Computed values

DFT-r2SCAN predicts that CuYSrSi3 in Fmmm has a formation energy of -0.62 eV per atom.
r²SCAN+rVV10 gives Mo4Zr3Se14 in P312 a formation energy of -1.09 eV per atom.
r²SCANh predicts that Tc2BiLaO10 in Pc has a formation energy of -1.85 eV per atom.
r²SCAN+U gives Fe6CuBa7F34 in C2/m a formation energy of -3.32 eV per atom.
DFT (LDA) gives Pb3B3O10N in Pnma a formation energy of -1.88 eV per atom.
DFT-HSE06 predicts that Pb6SnTe7 in R-3m has a formation energy of -0.44 eV per atom.
r²SCAN+U+rVV10 gives NiBiRbCl6 in P312 a formation energy of -1.34 eV per atom.
DFT-r2SCAN predicts that Pr4Si3S12 in R3c has a formation energy of -1.65 eV per atom.